First-principles data

Compound & Symmetry & Method & Result \\
\hline
LiCuP3O9 & P-1 & r²SCAN+U & cell volume (56 atoms) 674.2 Å³ \\
tetragonal Cd2PCl & I-42d & HSE06+D3 & unit cell volume 430.1 Å³; number of atoms in the cell 16; volume per atom 26.88 Å³ \\
tetragonal KHg2Cl3 & P4/nmm & r²SCAN+rVV10 & unit cell volume (Z = 2) 324.4 Å³ \\
trigonal B2NP & P3m1 & AM05 & unit cell volume (4 atoms) 34.68 Å³ \\
trigonal Pb2GeBr6 & P-31m & rVV10 & cell volume 303.9 Å³; number of formula units Z 1; volume per atom 33.77 Å³ \\
rock-salt calcium monotelluride & Fm-3m & PBE & cell volume V 261.3 Å³; number of atoms in the cell 8 \\
BiSeCl & P21/m & LDA & unit cell volume 167.0 Å³; number of atoms in the cell 6 \\
monoclinic Sn2VO5 & Pc & r²SCAN+U+rVV10 & cell volume V (64 atoms) 785.3 Å³ \\
Li2CsCl3 & Immm & HSE06 & unit cell volume (Z = 2) 296.2 Å³ \\
orthorhombic TaW2Sn & Ama2 & r²SCAN & unit cell volume 275.9 Å³; number of formula units Z 4 \\
cubic perovskite CsYbF3 & Pm-3m & r²SCAN & cell volume V 96.75 Å³; number of atoms in the cell 5 \\
tetragonal Na2CuSbS4 & I-42m & r²SCAN & volume of the conventional unit cell 389.2 Å³; number of formula units Z 2; volume per atom 24.32 Å³ \\